First-principles data

MoO6Sr3 [P21/c, monoclinic], promethium atom occupying a strontium lattice site (Pm_Sr), 2a site, fractional coordinates 0, 0, 0, growth limit where the defect forms most readily / r2SCAN with HSE06 band edges (remark: further charges may be stable) / defect formation energy at mid-gap -1.30 eV
Sc6MoO12 [R-3], N on O's site, site 18f at 0.03 0.18 0.88, in the growth that favours it most / r2SCAN with HSE06 band edges (remark: further charges may be stable) / defect formation energy at mid-gap 2.97 eV
ordered Mg0.125Zn0.875Se [F-43m, cubic], zinc-site vacancy (V_Zn), 4b (0.5 0.5 0.5), allowed μi giving the lowest defect E_form / r2SCAN with HSE06 band edges / defect formation energy at mid-gap 1.20 eV
ordered K1.5Na0.5ThO3 [C2/c, monoclinic], magnesium atom occupying a sodium lattice site (Mg_Na), in the growth regime where the defect forms most readily / r2SCAN with HSE06 band edges / defect formation energy at mid-gap 0.98 eV
CaO8V2Zr [I-4m2, tetragonal], oxygen-site vacancy (v_O), most favourable growth environment for this defect, position 8i, (x, y, z) = (0.32, 0, 0.06) / r2SCAN with HSE06 band edges (remark: further charges may be stable) / defect formation energy at mid-gap 0.22 eV
ZnP4 [P41212], N on P's site, site 8b at 0.01 0.9 0.13, in the growth that favours it most / r2SCAN with HSE06 band edges (remark: further charges may be stable) / defect formation energy at mid-gap 1.31 eV
CuLa3Se7Si [P63, hexagonal], magnesium atom occupying a copper lattice site (Mg_Cu), in the growth regime where the defect forms most readily / r2SCAN+rVV10 with HSE06 band edges (remark: further charges may be stable) / defect formation energy at mid-gap 0.36 eV
Ba2P2S6 [P21/c], S vacancy, site 4e at 0.31 0.53 0.25, in the growth that favours it most / r2SCAN+rVV10 with HSE06 band edges (remark: further charges may be stable) / defect formation energy at mid-gap 0.58 eV
As4In2MgSn [I-42m, tetragonal], antimony atom occupying a tin lattice site (Sb_Sn), in the growth regime where the defect forms most readily / r2SCAN+rVV10 with HSE06 band edges / defect formation energy at mid-gap 0.54 eV
orthorhombic BiSbSe3 [Pnma, orthorhombic], nitrogen atom occupying a selenium lattice site (N_Se), 4c site at fractional coordinates (0.21, 0.25, 0.3), growth optimized for forming this defect / r2SCAN+rVV10 with HSE06 band edges / defect formation energy at mid-gap 2.71 eV
alpha-NaFeO2-type HfN2Sr, lithium atom occupying a strontium lattice site (Li_Sr), in the growth regime where the defect forms most readily / r2SCAN with HSE06 band edges / defect formation energy at mid-gap 0.79 eV
SrAgP [P63/mmc], interstitial Sr, in the growth that favours it most / r2SCAN with HSE06 band edges (remark: further charges may be stable) / defect formation energy at mid-gap 4.58 eV
MgTe3Zn2 [Cc, monoclinic], aluminum atom occupying a zinc lattice site (Al_Zn), 4a site, fractional coordinates 0.0, 0.42, -0.0, growth limit where the defect forms most readily / r2SCAN+rVV10 with HSE06 band edges / defect formation energy at mid-gap 0.20 eV
ordered ZnGe0.5Si0.5P2 [I-4, tetragonal], silicon-site vacancy (V_Si), in the growth regime where the defect forms most readily / r2SCAN with HSE06 band edges / defect formation energy at mid-gap 1.94 eV
α-BeI2 [Ibam], Mg on Be's site, in equilibrium with the phases into which the crystal would decompose / r2SCAN+rVV10 with HSE06 band edges / defect formation energy at mid-gap 0.42 eV
chalcopyrite silver aluminum disulfide [I-42d, tetragonal], chromium atom occupying an aluminum lattice site (Cr_Al), in the growth regime where the defect forms most readily / r2SCAN with HSE06 band edges / defect formation energy at mid-gap 1.26 eV
Ag4K2S3 [C2/m, monoclinic], interstitial silver (Ag_i), in the growth regime where the defect forms most readily / r2SCAN with HSE06 band edges / defect formation energy at mid-gap 0.76 eV
AgIrO8S2 [C2/m, monoclinic], fluorine atom occupying an oxygen lattice site (F_O), most favourable growth environment for this defect, position 4i, (x, y, z) = (0.29, 0, 0.89) / r2SCAN with HSE06 band edges / defect formation energy at mid-gap 1.42 eV
AgNa3O2 [Ibam, orthorhombic], nitrogen atom occupying an oxygen lattice site (N_O), in the growth regime where the defect forms most readily / r2SCAN with HSE06 band edges / defect formation energy at mid-gap 3.81 eV
Ca2O4Pd [Pbam, orthorhombic], carbon atom occupying an oxygen lattice site (C_O), 4g position (0.21, 0.05, 0), host decomposition products as atomic reservoirs / r2SCAN with HSE06 band edges (remark: further charges may be stable) / defect formation energy at mid-gap 7.18 eV
kesterite silver zinc tin sulfide, antimony atom occupying a tin lattice site (Sb_Sn), in the growth regime where the defect forms most readily / r2SCAN with HSE06 band edges / defect formation energy at mid-gap 0.62 eV
10H-zinc(II) sulfide [P63mc, hexagonal], oxygen atom occupying a sulfur lattice site (O_S), 2b site (1/3, 2/3, 0.18), under the growth conditions most favorable for the defect / r2SCAN with HSE06 band edges / defect formation energy at mid-gap 0.66 eV
RuAl2 [Fddd], interstitial H, in the growth that favours it most / r2SCAN with HSE06 band edges / defect formation energy at mid-gap 1.76 eV
B20 GeRu, ruthenium-site vacancy (V_Ru), in the growth regime where the defect forms most readily / r2SCAN with HSE06 band edges / defect formation energy at mid-gap 0.58 eV
hexagonal tungsten bronze-type aluminum trifluoride, beryllium atom occupying an aluminum lattice site (Be_Al), 4a site, fractional coordinates 0, 0, 0, growth limit where the defect forms most readily / r2SCAN with HSE06 band edges (remark: further charges may be stable) / defect formation energy at mid-gap 0.14 eV
ZnInGaO4 (indium gallium zinc oxide) [R3m, rhombohedral], oxygen-site vacancy (V_O), 3a site, fractional coordinates 0, 0, 0.36, growth limit where the defect forms most readily / r2SCAN with HSE06 band edges (remark: further charges may be stable) / defect formation energy at mid-gap -0.91 eV
Nb2O14S3 [Pna21, orthorhombic], copper interstitial (Cu_i), in the growth regime where the defect forms most readily / r2SCAN with HSE06 band edges (remark: further charges may be stable) / defect formation energy at mid-gap -0.08 eV
alpha-lithium orthoborate, zinc atom occupying a lithium lattice site (Zn_Li), lattice site 4e (0.22, 0.02, 0.89), growth environment where the defect forms most readily / r2SCAN with HSE06 band edges / defect formation energy at mid-gap 1.18 eV
hexagonal InGaO3 [P63/mmc], interstitial Ga, in the growth that favours it most / r2SCAN with HSE06 band edges (remark: further charges may be stable) / defect formation energy at mid-gap 0.42 eV
SrCa3Hf4O12 [Pm], interstitial H, in the growth that favours it most / r2SCAN with HSE06 band edges / defect formation energy at mid-gap 0.98 eV
Ag4CdSi2S7 [Cc], Li on Cd's site, in the growth that favours it most / r2SCAN with HSE06 band edges / defect formation energy at mid-gap -0.43 eV
beta-silicon nitride, lead atom occupying a silicon lattice site (Pb_Si), in the growth regime where the defect forms most readily / r2SCAN with HSE06 band edges / defect formation energy at mid-gap 5.60 eV